{"formula": "Ni2Te3O8", "sg": "C2/c, #15", "xc": "r2SCAN+U", "mean free path at which the normalized cumulative κ_ph reaches 0.5 at 300 K in r²SCAN+U BTE calculations [nm]": 36.5, "four-phonon contribution to the total scattering rate of heat-carrying phonons at 300 K (BTE, r2SCAN+U) [%]": 6.4, "relative increase in r²SCAN+U κ_ph at T = 300 K with isotope scattering switched off [%]": 0.6}
{"formula": "CrVMoO7", "sg": "P-1, #2", "xc": "r2SCAN+U", "mean free path at which the normalized cumulative κ_ph reaches 0.5 at 300 K in r²SCAN+U BTE calculations [nm]": 6.0, "four-phonon contribution to the total scattering rate of heat-carrying phonons at 300 K (BTE, r2SCAN+U) [%]": 28.9, "normalised phonon thermal conductivity κ_ph/κ_ph,bulk at grain size d = 50 nm and T = 300 K (r2SCAN+U) [%]": 79.8}